Simulation summary

Task: estimate the PBE0 result for the Si_Hf–La_Zr complex in ordered Hf₀.₅Zr₀.₅O₂ (space group No. 7) (ordered alloy structure) (remark: the host may rearrange around La_Zr–Si_Hf(+1)).
Answer: charge-state transition level (+/0) referenced to the VBM 1.28 eV

Task: estimate the DD-RSH-CAM result for the point defect Cl_S in PtS₂ (space group No. 166).
Answer: charge-state transition level (+/0) referenced to the VBM 1.02 eV, charge-state transition level (+/0) under the CBM 0.70 eV and charge-state transition level (0/-) referenced to the VBM 1.62 eV

Q: What does HSE give for the point defect N_O in Mg₂Ti₃O₈ (space group No. 186) (2b site (1/3, 2/3, 0.79)) (remark: further charges may be stable)?
A: The charge-state transition level (3+/-) referenced to the VBM is 1.79 eV and the charge-state transition level (3+/-) under the CBM is 2.60 eV.

Task: estimate the DD-RSH-CAM result for interstitial O in LaB3O6 (space group C2/c) (remark: further charges may be stable).
Answer: charge-state transition level (0/2-) referenced to the VBM 3.73 eV and charge-state transition level (0/2-) under the CBM 5.91 eV

Q: What does r²SCAN with HSE06 band edges give for the point defect Cl_O in V₂O₅ (space group No. 9) (crystallographic site 4a located at 0.52, 0.16, 0.02)?
A: The charge-state transition level (+/0) referenced to the VBM is 2.09 eV and the charge-state transition level (+/0) under the CBM is 0.89 eV.

Task: estimate the r²SCAN with HSE06 band edges result for the point defect Y_Ba in Ba₂LaNbO₆ (space group No. 12) (remark: further charges may be stable).
Answer: charge-state transition level (+/0) referenced to the VBM 4.01 eV

Q: What does HSE give for interstitial Zr in c-Zr3N4 (space group I-43d)?
A: The charge-state transition level (4+/2+) referenced to the VBM is 0.95 eV, the charge-state transition level (4+/2+) under the CBM is 0.61 eV, the charge-state transition level (2+/+) referenced to the VBM is 1.55 eV, the charge-state transition level (2+/+) under the CBM is 0.01 eV, the charge-state transition level (+/0) referenced to the VBM is 1.56 eV and the charge-state transition level (+/0) under the CBM is 0.00 eV.

Q: What does r²SCAN with HSE06 band edges give for the point defect Seᵢ in α-BaCu₂Se₂ (remark: further charges may be stable)?
A: The charge-state transition level (0/2-) referenced to the VBM is 1.56 eV and the charge-state transition level (0/2-) under the CBM is 0.13 eV.

Task: estimate the r²SCAN+rVV10 with HSE06 band edges result for the point defect Se_I in ReI₃ (space group No. 11) (Wyckoff position 2e at (0.46, 0.25, 0.56)).
Answer: charge-state transition level (0/-) referenced to the VBM 0.94 eV and charge-state transition level (0/-) under the CBM 0.39 eV

Q: What does r²SCAN with HSE06 band edges give for K on Ba's site in BaCa2Si3O9 (space group P-1) (remark: further charges may be stable)?
A: The charge-state transition level (0/-) referenced to the VBM is 1.67 eV and the charge-state transition level (0/-) under the CBM is 4.84 eV.

Q: What does r²SCAN give for Mg on Ti's site next to Mg on Ti's site in rutile TiO2 (space group P42/mnm) (remark: sensitive to the host's soft mode; the host may rearrange around Mg_Ti–Mg_Ti(0); Mg_Ti–Mg_Ti(-4) may not be converged)?
A: The charge-state transition level (0/4-) referenced to the VBM is -0.13 eV.

Q: What does HSE give for the V_O–S_O complex in monoclinic HfO₂ (space group No. 14) (remark: S_O–v_O(+6) is lower with its parts further apart; S_O–v_O(+6) has rearranged away from the named sites; S_O–v_O(+6) may not be converged; the host may rearrange around S_O–v_O(+6); a level of S_O–v_O may be missing)?
A: The charge-state transition level (6+/4+) referenced to the VBM is 0.67 eV and the charge-state transition level (6+/4+) under the CBM is 5.02 eV.

Q: What does r²SCAN with HSE06 band edges give for the point defect V_Sb in kyawthuite (BiSbO₄)?
A: The charge-state transition level (3+/2+) referenced to the VBM is 1.56 eV, the charge-state transition level (3+/2+) under the CBM is 2.74 eV, the charge-state transition level (2-/3-) referenced to the VBM is 2.09 eV, the charge-state transition level (2-/3-) under the CBM is 2.21 eV, the charge-state transition level (3-/5-) referenced to the VBM is 2.80 eV and the charge-state transition level (3-/5-) under the CBM is 1.49 eV.

Q: What does r²SCAN with HSE06 band edges give for the point defect Hᵢ in Lu₂WO₆ (space group No. 19)?
A: The charge-state transition level (+/0) referenced to the VBM is 4.02 eV, the charge-state transition level (+/0) under the CBM is 0.95 eV, the charge-state transition level (0/-) referenced to the VBM is 4.42 eV and the charge-state transition level (0/-) under the CBM is 0.54 eV.

Task: estimate the HSE result for the point defect H_O in polar orthorhombic ZrO₂ (crystallographic site 4a located at 0.13, 0.43, 0.36) (remark: further charges may be stable).
Answer: charge-state transition level (+/-) referenced to the VBM 4.91 eV and charge-state transition level (+/-) under the CBM 0.60 eV

Task: estimate the HSE result for Al on Mo's site in Al2Mo3O12 (space group Pbcn) (site 8d at 0.15 0.1 0.38).
Answer: charge-state transition level (2-/3-) referenced to the VBM 4.28 eV and charge-state transition level (2-/3-) under the CBM 1.00 eV

Q: What does r²SCAN with HSE06 band edges give for the point defect Y_Ga in Y₃GaS₆ (space group No. 36)?
A: The charge-state transition level (0/2-) referenced to the VBM is 2.66 eV and the charge-state transition level (0/2-) under the CBM is 0.43 eV.

Q: What does HSE give for the point defect N_Se in InSiSe₃ (space group No. 162)?
A: The charge-state transition level (+/-) referenced to the VBM is 1.18 eV and the charge-state transition level (+/-) under the CBM is 0.46 eV.

Task: estimate the r²SCAN with HSE06 band edges result for interstitial Y in YSc2N3 (space group P-3m1) (remark: further charges may be stable).
Answer: charge-state transition level (3+/2+) referenced to the VBM 0.90 eV, charge-state transition level (3+/2+) under the CBM 0.01 eV, charge-state transition level (2+/+) referenced to the VBM 0.91 eV, charge-state transition level (2+/+) under the CBM 0.00 eV, charge-state transition level (+/0) referenced to the VBM 0.91 eV and charge-state transition level (+/0) under the CBM 0.00 eV

Q: What does r²SCAN+rVV10 with HSE06 band edges give for the point defect C_As in SrAs (space group No. 189) (Wyckoff position 2e at (0, 0, 0.3))?
A: The charge-state transition level (+/0) referenced to the VBM is 0.49 eV and the charge-state transition level (+/0) under the CBM is 0.16 eV.

Task: estimate the HSE result for the point defect Sbᵢ in wurtzite GaSb (space group No. 186).
Answer: charge-state transition level (+/0) referenced to the VBM 0.36 eV, charge-state transition level (+/0) under the CBM 0.38 eV, charge-state transition level (0/-) referenced to the VBM 0.73 eV and charge-state transition level (0/-) under the CBM 0.01 eV

Q: What does r²SCAN with HSE06 band edges give for the point defect N_O in paralstonite BaCa(CO₃)₂ (6g (0.19, 0.51, 0.64)) (remark: further charges may be stable)?
A: The charge-state transition level (0/-) referenced to the VBM is 2.67 eV and the charge-state transition level (0/-) under the CBM is 3.43 eV.

Q: What does HSE give for the point defect Sr_Ag in β-AgBiSe₂ (remark: further charges may be stable)?
A: The charge-state transition level (+/0) referenced to the VBM is 0.72 eV and the charge-state transition level (+/0) under the CBM is 0.00 eV.

Q: What does HSE give for the point defect La_Pb in B1 PbS (remark: further charges may be stable)?
A: The charge-state transition level (+/0) referenced to the VBM is 0.81 eV and the charge-state transition level (+/0) under the CBM is 0.00 eV.